Calculated properties

HSE06 gives BaSr2CrF8 in P-1 a calculated minimum direct band gap of 4.92 eV.
r2SCAN predicts that NaLaAlSbO6 in R3, #146 has an ε_elec from r2SCAN of 3.86.
PBEsol predicts that La2NiVO6 in R-3, #148 (P = 1.5 GPa) has a magnetic moment per atom of 0.10 μB per atom.
r²SCAN+rVV10 predicts that CN3SO2F3 in P2_1/c, #14 has an E_above_hull of 380 meV atom⁻¹, an atomisation energy per atom of 4.12 eV per atom and a calculated density of 2.16 g/cm^3.
r²SCAN+rVV10 gives Rh3Bi14 in Fddd an average volume per atom of 28.1 Å³/atom.
r²SCAN and r²SCAN+rVV10 predicts that BaCaZnAs2 in Cmc2_1, #36 (remark: signs depend on the cell's orientation) has a linear EO (Pockels) coefficient r33 of 2.76 pm/V, a linear EO (Pockels) coefficient r13 of -0.58 pm/V, a linear EO (Pockels) coefficient r51 of -0.44 pm/V, a linear EO (Pockels) coefficient r23 of 0.12 pm/V and a linear EO (Pockels) coefficient r42 of -0.05 pm/V.
RPA, on RPBE's structures predicts that a (111) slab of NiSi2 (nickel disilicide) in Fm-3m, #225 has a ΔE_ads of CO at the RPA level of 0.32 eV.
optB88-vdW gives HfNbRuZn in I4/mmm, #139 (remark: doubtful: it relaxed to a cell whose proportions differ from the given one's by over 8%) a ΔEf of -0.29 eV per atom.
revTPSS predicts that Ti6C in Cmmm has an average volume per atom of 15.3 Å³/atom.
r2SCAN predicts that LiBiGe2O6 in C2/c, #15 has an average atomic basin volume of lithium from Bader analysis of 3.4 Å^3, an average atomic basin volume of bismuth from Bader analysis of 18.1 Å^3, an average atomic basin volume of germanium from Bader analysis of 8.0 Å^3 and an average atomic basin volume of oxygen from Bader analysis of 16.6 Å^3.
HSE06 gives the F_O defect in Pb2ZrTiO6 (lead zirconate titanate 50/50) in R3m, #160 (Wyck. 9b, frac. coords. 0.17 0.83 0.29) (remark: further charges may be stable) a (+1/0) CTL above the VBM of 3.10 eV and a (+1/0) CTL below the CBM of 0.81 eV.
anisotropic Eliashberg theory in PBEsol gives CaIn7 in Fm-3m, #225 a superconducting transition temperature from anisotropic Eliashberg theory of 3.3 K.